Calculated properties

| compound | space group | method | result |
|---|---|---|---|
| Ti6Si2P | P-62m | r2SCAN meta-GGA | cell volume 137.6 Å³; number of atoms in the cell 9 |
| Cs2LiNF6 | Fm-3m | PET-OMat-S (machine-learned potential) | unit cell volume (Z = 4) 626.3 Å³; volume per atom 15.66 Å³ |